{"formula": "Sn2Rh", "sg": "Cmce", "xc": "r2SCAN meta-GGA", "plasma frequency [eV]": 3.79, "rms Fermi velocity [×10⁵ m/s]": 6.22, "resistivity times mean free path [×10⁻¹⁶ Ω m²]": 22.7, "lowest plasma frequency [eV]": 1.86, "highest plasma frequency [eV]": 4.46, "resistivity times mean free path along best axis [×10⁻¹⁶ Ω m²]": 16.8}
{"formula": "InP3", "sg": "R-3m", "xc": "r2SCAN meta-GGA", "electron phonon coupling lambda": 0.17, "three lowest branches share of lambda [%]": 28, "superconducting temperature [K]": 0.00, "superconducting temperature anisotropic [K]": 0.00, "Sommerfeld coefficient with phonon enhancement [mJ/(K² mol of formula units)]": 1.2, "states of both spins at Fermi level [per eV per atom]": 0.10}
{"formula": "MgSc2S", "sg": "R-3m", "xc": "r2SCAN meta-GGA", "mean interband ε2 from 800 to 2500 nm": 31}
{"formula": "MoSb2O6", "sg": "P-1", "case": "(001) surface, ending in 4 O over 4 Sb", "xc": "r2SCAN meta-GGA", "tensile surface stress averaged over directions [N/m]": -0.2}
{"formula": "GdScO3", "sg": "Pnma", "xc": "revPBE", "remark": "in its own antiferromagnetic order", "net magnetic moment [μB per atom]": 0.0}
{"formula": "AgZn3GaS5", "sg": "P1", "case": "Zn on Ag's site, site 1a at 0 0 0", "xc": "HSE06 hybrid DFT", "transition level above valence band (+1/0) [eV]": 2.82, "transition level below conduction band (+1/0) [eV]": 0.04}
{"formula": "wurtzite BeS", "sg": "P63mc", "case": "temperature: 300, grain: 20", "xc": "HSE06 hybrid DFT", "lattice thermal conductivity along c at 300 K by the Boltzmann equation in HSE06 [W/(m K)]": 128.73}
{"formula": "GaCuPt2La", "sg": "I-4m2", "xc": "r2SCAN meta-GGA", "unscreened plasma energy of free electrons [eV]": 5.10, "least unscreened plasma energy over polarisations [eV]": 4.14, "lowest plasmon [eV]": 13.03, "plasmonic quality −ε1/ε2 at 633 nm": 0.05, "sunlight absorbed by an opaque piece [%]": 39, "daylight through a 10 nm film [%]": 29}
{"formula": "4H-SiC–Ta0.8Ti0.2O2.06N0.23 interface", "xc": "dielectric-dependent PBE0", "remark": "a learned potential made the glass", "theoretical insulator gap [eV]": 4.744}
{"formula": "SrLaAgSe2S", "sg": "Cmcm", "xc": "r²SCAN+SOC", "undoped conductivity over relaxation time (a, 900 K) [×10¹⁸ per Ω m s]": 5.9e-05, "undoped conductivity over relaxation time (b, 900 K) [×10¹⁸ per Ω m s]": 4.1e-05, "undoped conductivity over relaxation time (c, 900 K) [×10¹⁸ per Ω m s]": 1.9e-05}
{"formula": "IrBaF6", "sg": "R-3m", "xc": "DFT-LDA", "bulk modulus [GPa]": 96}
{"formula": "VNbO4", "sg": "P-421m", "case": "(100) surface, 7.0 Å film", "xc": "r2SCAN meta-GGA", "surface electron affinity [eV]": 5.0}
{"formula": "Cu2Ag2EuBaGe4", "sg": "C222", "case": "under uniaxial strain of +2% in the [001] direction, other dimensions fixed", "xc": "DFT (PBEsol)", "mean distance to the nearest neighbour [Å]": 2.701, "shortest distance from Ge to its first shell of neighbours [Å]": 2.502, "longest distance from Ge to its first shell of neighbours [Å]": 2.596}
{"formula": "C15H15Br2Cu2N3O3", "sg": "P-1", "xc": "HSE06 hybrid DFT", "theoretical least direct gap [eV]": 2.29, "theoretical band gap with spin-orbit coupling [eV]": 2.28}
{"formula": "C15 Laves phase V2Ta", "case": "Ga at the vanadium position (Ga_V), 1 in every 16 substituted", "xc": "r2SCAN meta-GGA", "substitution energy [eV]": -1.0}
{"formula": "amorphous HfO₂-doped ZrO₂ (20 mol% HfO₂)", "xc": "r2SCAN meta-GGA", "remark": "a learned potential made the glass", "static dielectric constant": 22.768}
{"formula": "Ca3Sr2Si7", "sg": "P-62m", "xc": "r2SCAN meta-GGA", "remark": "metallic, and in good metals electrons carry most of the heat", "bulk over shear modulus": 1.47, "longitudinal sound speed [km/s]": 6.23, "transverse sound speed [km/s]": 3.73, "mean sound speed [km/s]": 4.12, "Debye temperature [K]": 429, "minimum lattice thermal conductivity [W/(m K)]": 0.93}
{"formula": "Dy6IO12", "sg": "R-3", "xc": "r2SCAN meta-GGA", "formation energy [eV per atom]": -3.2}
{"formula": "Nb2Mn", "sg": "I4/mmm", "xc": "r2SCAN meta-GGA", "unscreened plasma energy of free electrons [eV]": 5.66, "least unscreened plasma energy over polarisations [eV]": 4.62, "lowest plasmon [eV]": 10.73, "sunlight absorbed by an opaque piece [%]": 36, "daylight through a 10 nm film [%]": 10, "width of hyperbolic range [eV]": 0.00}
{"formula": "W2CuAl4Si", "sg": "P-4m2", "xc": "r2SCAN meta-GGA", "net magnetic moment [μB per atom]": 0.0}
{"formula": "Ir2RhO6", "sg": "P321", "xc": "r2SCAN meta-GGA", "net magnetic moment [μB per atom]": 0.2}
{"formula": "HfGeSi2O8", "sg": "P3", "xc": "DFT (PBEsol)", "formation energy [eV per atom]": -2.7}
{"formula": "melt-quenched amorphous Al28.2Ti7.5Mg3.5O60.8", "xc": "r²SCAN+rVV10", "remark": "a learned potential made the glass", "harmonic heat capacity (500 K) [J/(g K)]": 0.967, "harmonic heat capacity (600 K) [J/(g K)]": 1.01}
{"formula": "Sc2ZrIr9", "sg": "P4/mmm", "case": "neutral N interstitial, 24-atom cell", "xc": "r²SCAN+SOC", "density of states within about 0.4 eV of the Fermi level [states/eV per atom]": 0.678}